Computed values

With r2SCAN+rVV10, we obtain for Pb3CdI8 (space group P3m1) a cell volume (12 atoms) of 505.1 Å³ and a volume per atom of 42.09 Å³.
With r2SCAN+rVV10, we obtain for ZrSnS3Te (space group P3m1) a cell volume (6 atoms) of 150.7 Å³.
Calculations on CdHgSSe (space group R3m) with Stillinger-Weber (force field) yield a cell volume (hexagonal axes, 12 atoms) of 317.1 Å³ and a volume per atom of 26.43 Å³.
Calculations on zinc-blende gallium mononitride with GGA-PBE yield a cell volume of 94.10 Å³, a number of formula units Z of 4 and a volume per atom of 11.76 Å³.
With PET-OMAD-S (machine-learned potential), we obtain for BeSnPAs (space group I212121) a cell volume of 330.8 Å³ and a number of atoms in the cell of 16.
With r²SCAN, we obtain for Cu3TaSe2S2 (space group Cmm2) a cell volume (Z = 2) of 347.2 Å³.
With MACE-MPA-0 (machine-learned potential), we obtain for Ti2Si3C5 (space group P3m1) a cell volume of 116.5 Å³ and a number of atoms in the cell of 10.
Calculations on ilmenite-type magnesium metasilicate with rigid-ion Morse (force field) yield a cell volume (hexagonal axes, 30 atoms) of 277.7 Å³.
With r²SCAN, we obtain for LiCa7Ge3H3 (space group Pnma) a cell volume (Z = 4) of 1175 Å³.
Calculations on YGe3 (space group Cmcm) with r2SCAN+rVV10 yield a cell volume of 326.9 Å³, a number of atoms in the cell of 16 and a volume per atom of 20.43 Å³.
Calculations on NiCN2 (space group Cmcm) with PET-OMat-S (machine-learned potential) yield a cell volume (16 atoms) of 157.4 Å³.
With BLYP, we obtain for BaYLiTe3 (space group Cmcm) a cell volume of 837.3 Å³ and a number of atoms in the cell of 24.
With r²SCAN, we obtain for Eu2HgIn (space group Fm-3m) a cell volume (16 atoms) of 473.8 Å³.
With r²SCAN, we obtain for Rh21Ni2Pt (space group Immm) a cell volume (48 atoms) of 652.7 Å³ and a volume per atom of 13.60 Å³.
Calculations on Fe3MnPt3Ni5 (space group Pmmm) with GGA-PBEsol yield a cell volume (12 atoms) of 145.7 Å³.
Calculations on LaAgZnSb2 (space group P3m1) with GGA-PBEsol yield a cell volume (5 atoms) of 130.2 Å³.
With rVV10, we obtain for wurtz-stannite Li2CdGeS4 a cell volume of 345.4 Å³, a number of atoms in the cell of 16 and a volume per atom of 21.59 Å³.
With r2SCAN+rVV10, we obtain for SnMoS4 (space group Cm) a cell volume of 243.1 Å³, a number of atoms in the cell of 12 and a volume per atom of 20.26 Å³.
With r²SCAN, we obtain for Ba3O(O2)2 (space group I4mm) a cell volume of 293.0 Å³ and a number of formula units Z of 2.
With revPBE, we obtain for CaZrO2F2 (space group R3m) a cell volume (hexagonal axes, Z = 3) of 235.4 Å³.
Calculations on Tl3SbTe3 (space group P1) with r2SCAN+rVV10 yield a cell volume of 242.1 Å³, a number of formula units Z of 1 and a volume per atom of 34.58 Å³.
With BEEF-vdW, we obtain for BiTe (space group Fm-3m) a cell volume (Z = 4) of 283.7 Å³.
With GGA-PBEsol, we obtain for Nb2RhC (space group R-3m) a cell volume (hexagonal axes, Z = 3) of 163.9 Å³.
With r²SCAN, we obtain for TiTa2W2Mo4 (space group C2/m) a cell volume (18 atoms) of 290.9 Å³ and a volume per atom of 16.16 Å³.
With r²SCAN, we obtain for ScFe6Si6 (space group P6/mmm) a cell volume of 162.8 Å³, a number of atoms in the cell of 13 and a volume per atom of 12.52 Å³.
With r2SCAN+rVV10, we obtain for WCr5 (space group C2/m) a cell volume of 145.2 Å³, a number of atoms in the cell of 12 and a volume per atom of 12.10 Å³.
With r2SCAN+rVV10, we obtain for MoV2S6 (space group R-3) a cell volume (hexagonal axes) of 469.2 Å³, a number of formula units Z of 3 and a volume per atom of 17.38 Å³.
Calculations on La3Bi2Se (space group Immm) with r2SCAN+rVV10 yield a cell volume of 403.2 Å³ and a number of atoms in the cell of 12.
Calculations on Pd3In2Ge (space group P6/mmm) with DFT-LDA yield a cell volume (Z = 1) of 112.5 Å³.
Calculations on InAl2P2As (space group P3m1) with GGA-PBEsol yield a cell volume of 137.1 Å³ and a number of formula units Z of 1.
Calculations on Ba2ZrTiO6 (space group Fm-3m) with GGA-PBEsol yield a cell volume of 540.6 Å³ and a number of formula units Z of 4.
Calculations on RhAg8 (space group I4/mmm) with PET-OMAD-S (machine-learned potential) yield a cell volume (Z = 2) of 292.3 Å³.